Calculated properties

CsCuPuCl6 (C2)
functional: r2SCAN+rVV10
sizes of spin moments (with spin-orbit coupling, Cu): 0.36 μB
sizes of spin moments (with spin-orbit coupling, Pu): 4.11 μB
net spin moment (with spin-orbit coupling): 3.85 μB per formula unit